Calculated properties

Q: What does r2SCAN+rVV10 and r2SCAN give for Ca3LaAs3 [P213]?
A: The hole Fröhlich coupling constant is 0.775, the Eb (hole polaron) is 20 meV, the hole polaron effective mass is 0.47 m₀ and the ⟨ħω_LO⟩ is 26 meV.

Task: estimate the DFT (r2SCAN) result for Mg7Au2 [P-3m1].
Answer: average Bader volume per Au atom 47.8 Å^3